Formula	Space group	Case	Functional	Remark	Result
Mg2Zn2S3Se	Cmm2	-	DFT-LDA	-	Γ-point frequency of the computational cell's topmost phonon branch 354.2 cm-1
B2 TiRu	Pm-3m	-	DFT (r2SCAN)	-	Γ-point frequency of the computational cell's topmost phonon branch 295.8 cm-1; ν_H 0.279; longitudinal sound velocity v_l (polycrystalline) 6.750 km s⁻¹; polycrystalline shear wave velocity 3.740 km s⁻¹; θ_D^el 508.8 K
AgMnInS3	P1	+2% biaxial strain in the (001) plane	SevenNet-l3i5 (machine-learned potential)	-	Γ-point frequency of the computational cell's topmost phonon branch 300.8 cm-1; strain energy E_s 4.601 meV/atom; mean in-plane stress (negative in compression) 1.540 GPa
Cu2In	C2/c	-	PET-OMat-S (machine-learned potential)	-	Γ-point frequency of the computational cell's topmost phonon branch 200.1 cm-1
monoclinic ordered Ba0.5Sr0.5O4	C2, #5	-	hybrid DFT (HSE06)	-	Γ-point frequency of the computational cell's topmost phonon branch 1337 cm-1; mixing energy relative to BaO4 and SrO4 in the C2/c structure 12.89 meV/atom
orthorhombic Ba2SeH2	Fmmm, #69	-	DFT (PBEsol)	-	Γ-point frequency of the computational cell's topmost phonon branch 878.6 cm-1
trigonal Ba2BO3Cl	P-3m1, #164	-	hybrid DFT (HSE06)	-	Γ-point frequency of the computational cell's topmost phonon branch 1239 cm-1
tetragonal Ti2Ni2InBi	I-42d, #122	-	hybrid DFT (HSE06)	-	Γ-point frequency of the computational cell's topmost phonon branch 254.9 cm-1
monoclinic ordered In0.25Ga0.25Al0.5P0.5Sb0.5	Cm, #8	-	DFT (PBEsol)	-	Γ-point frequency of the computational cell's topmost phonon branch 373.3 cm-1; mixing energy relative to GaAlPSb and InAlPSb in the Cm structure 21.97 meV/atom
tetragonal HfRuAl2	I-4m2, #119	-	DFT (PBEsol)	-	Γ-point frequency of the computational cell's topmost phonon branch 356.9 cm-1
rhombohedral TaRhCuPt3	R3m, #160	-	PET-OMat-S (machine-learned potential)	-	Γ-point frequency of the computational cell's topmost phonon branch 361.9 cm-1
FeO	Cmcm	-	MACE-MPA-0 (machine-learned potential)	doubtful	Γ-point frequency of the computational cell's topmost phonon branch 410.1 cm-1